Sc5SbTe4 [Immm]
functional: r2SCAN+D3(BJ)
unit cell volume (20 atoms): 499.3 Å³

MgCdCoO3 [P3m1]
functional: MACE-MPA-0 (machine-learned potential)
unit cell volume (12 atoms): 164.8 Å³

SnInNi6Sc8 [P2/m]
functional: DFT (PBEsol)
volume of the unit cell: 269.3 Å³
number of formula units Z: 1

TiVO4 [Cmmm]
functional: DFT (PBE)
cell volume V: 124.0 Å³
number of formula units Z: 2
volume per atom: 10.33 Å³

Sn4O(PO4)2 [P21/c]
functional: r2SCAN meta-GGA
cell volume V (Z = 4): 955.2 Å³

HfLa2O2 [I4/mmm]
functional: r2SCAN meta-GGA
volume of the conventional unit cell: 256.2 Å³
number of atoms in the cell: 10

ZnAlBO4 [I-4]
functional: r2SCAN+D4
volume of the conventional unit cell: 140.5 Å³
number of atoms in the cell: 14
volume per atom: 10.04 Å³

monoclinic CaSi2O5
functional: MACE-MPA-0+D3(BJ) (machine-learned potential)
cell volume V: 325.5 Å³
number of atoms in the cell: 32
volume per atom: 10.17 Å³

InCuBe2S4 [I-42m]
functional: r2SCAN meta-GGA
unit-cell volume: 281.8 Å³
number of formula units Z: 2

AlInCu2Se3S [P1]
functional: PET-MAD-S 1.6 (machine-learned potential)
unit-cell volume: 177.4 Å³
number of formula units Z: 1
volume per atom: 22.18 Å³

Mn3CrSc2 [P63/mmc]
functional: r2SCAN meta-GGA
unit cell volume: 207.7 Å³
number of atoms in the cell: 12

IrNi2Co [P4/mmm]
functional: DFT (PBEsol)
volume of the conventional unit cell: 45.89 Å³
number of atoms in the cell: 4

Rb4SiO4 (rubidium orthosilicate) [I-4]
functional: r2SCAN meta-GGA
unit cell volume: 374.9 Å³
number of atoms in the cell: 18
volume per atom: 20.83 Å³

Nb2Ir6Al3Si [I4mm]
functional: GAM
volume of the unit cell: 339.5 Å³
number of formula units Z: 2
volume per atom: 14.14 Å³

rock-salt magnesium sulphide [Fm-3m]
functional: PBEsol+D3(BJ)-ATM
volume of the unit cell: 134.8 Å³
number of atoms in the cell: 8

Fe [R-3m]
functional: SevenNet-0 (machine-learned potential)
cell volume V (hexagonal axes): 93.59 Å³
number of atoms in the cell: 9

Na5C2H3Cl5 [P2/m]
functional: DFT-LDA
volume of the conventional unit cell (60 atoms): 949.2 Å³

LaAs (lanthanum arsenide) [Pm-3m]
functional: MS0
unit-cell volume (2 atoms): 51.78 Å³

Al2Ga3InAs6 [Cm]
functional: r2SCAN meta-GGA
unit-cell volume (Z = 2): 568.7 Å³

Rb2K2NaF5 [C2/m]
functional: r2SCAN meta-GGA
unit cell volume: 375.9 Å³
number of formula units Z: 2
volume per atom: 18.80 Å³

C9H19Br2N3O5Pt [P-1]
functional: r2SCAN+rVV10
unit-cell volume (Z = 2): 762.1 Å³

IrMg2Li [Fm-3m]
functional: DFT-LDA
cell volume (16 atoms): 241.3 Å³

zinc-blende boron phosphide
functional: RPBE
cell volume (8 atoms): 95.76 Å³

AlB3N4 [P-43m]
functional: TPSS
unit cell volume (Z = 1): 56.50 Å³